{"formula": "Ca₂CdO₃", "sg": "Immm, #71", "xc": "PBEsol", "volume of the unit cell [Å³]": 169.5, "number of formula units Z": 2, "volume per atom [Å³]": 14.12}
{"formula": "MgRhGe₂", "sg": "Cmcm, #63", "xc": "r2SCAN", "volume of the unit cell (Z = 4) [Å³]": 264.6, "volume per atom [Å³]": 16.54}
{"formula": "Ga₁₃As₅O₃₂", "sg": "P1̄, #2", "xc": "r2SCAN+rVV10", "volume of the unit cell [Å³]": 501.5, "number of atoms in the cell": 50}
{"formula": "BaPdZn₂", "sg": "R3̄m, #166", "xc": "TM", "remark": "doubtful: the cell isn't fully relaxed", "volume of the unit cell (hexagonal axes) [Å³]": 282.1, "number of atoms in the cell": 12}
{"formula": "antiperovskite Ca₃AuN", "xc": "r2SCAN", "volume of the unit cell (5 atoms) [Å³]": 111.0, "volume per atom [Å³]": 22.19}
{"formula": "AsOF", "sg": "P41212", "xc": "r2SCAN", "volume of the unit cell [Å³]": 177.9, "number of atoms in the cell": 12}
{"formula": "α-SrAl₂O₄", "xc": "B3LYP", "volume of the unit cell (Z = 4) [Å³]": 394.2}
{"formula": "RbLaO2", "sg": "R-3m", "xc": "r2SCAN+D3(BJ)", "volume of the unit cell (hexagonal axes) [Å³]": 233.9, "number of atoms in the cell": 12}
{"formula": "Zr3C2As", "sg": "P63/mmc", "xc": "HSE06", "volume of the unit cell (Z = 2) [Å³]": 181.1}
{"formula": "FeSn2", "sg": "Fddd", "xc": "r2SCAN", "volume of the unit cell (Z = 16) [Å³]": 945.1}
{"formula": "Sr2NiAuN", "sg": "P4/mmm", "xc": "r2SCAN", "volume of the unit cell [Å³]": 103.8, "number of atoms in the cell": 5, "volume per atom [Å³]": 20.75}
{"formula": "Ta4VW3", "sg": "Pmmm", "xc": "r2SCAN", "volume of the unit cell (Z = 1) [Å³]": 133.5}
{"formula": "KBaHg₂", "sg": "Fm3̄m, #225", "xc": "PBE", "volume of the unit cell [Å³]": 587.4, "number of formula units Z": 4}
{"formula": "WRuIr₂", "sg": "Amm2, #38", "xc": "rev-vdW-DF2", "volume of the unit cell (Z = 4) [Å³]": 229.8}
{"formula": "γ-CuBr", "sg": "F4̄3m, #216", "xc": "BEEF-vdW", "volume of the unit cell (8 atoms) [Å³]": 196.1}
{"formula": "InSnSb", "sg": "P3m1, #156", "xc": "r2SCAN+rVV10", "volume of the unit cell [Å³]": 86.31, "number of formula units Z": 1, "volume per atom [Å³]": 28.77}
{"formula": "Ta₂Cr₃Co", "sg": "R3̄m, #166", "xc": "r2SCAN", "volume of the unit cell (hexagonal axes) [Å³]": 242.8, "number of atoms in the cell": 18}
{"formula": "HgAu₄Ge₂S₇", "sg": "Cc, #9", "xc": "r2SCAN", "volume of the unit cell (56 atoms) [Å³]": 1297, "volume per atom [Å³]": 23.16}
{"formula": "ZnHfO₃", "sg": "R3c, #161", "xc": "r2SCAN", "volume of the unit cell (hexagonal axes) [Å³]": 346.2, "number of formula units Z": 6}
{"formula": "Cs₂Rb₃SnP₃", "sg": "P2₁/c, #14", "xc": "r2SCAN+rVV10", "volume of the unit cell [Å³]": 1253, "number of atoms in the cell": 36, "volume per atom [Å³]": 34.80}
{"formula": "CrMnP₂", "sg": "P3̄m1, #164", "xc": "PBE", "volume of the unit cell [Å³]": 49.60, "number of atoms in the cell": 4}
{"formula": "In2Ga3AsBi4", "sg": "R3m", "xc": "r2SCAN", "volume of the unit cell (hexagonal axes, 30 atoms) [Å³]": 977.3}
{"formula": "Fe₂NiSn", "sg": "P4/mmm, #123", "xc": "MACE-MPA-0 (machine-learned potential)", "volume of the unit cell (Z = 1) [Å³]": 55.11}
{"formula": "Ca₄As₂ClI", "sg": "R3̄m, #166", "xc": "r2SCAN", "volume of the unit cell (hexagonal axes) [Å³]": 693.4, "number of formula units Z": 3}